DFT results

Task: estimate the r²SCAN result for BaSr4Ir in C2/c, No. 15.
Answer: computed energy band gap 0.00 eV

Task: estimate the HSE06 result for ZnInAlO4 in P2/m, No. 10.
Answer: computed energy band gap 3.47 eV

Task: estimate the r²SCAN result for beta-HfB2O5.
Answer: computed energy band gap 5.01 eV

Q: What does r²SCAN give for Mg4(CN2)N2 in Pnma?
A: The computed energy band gap is 2.54 eV.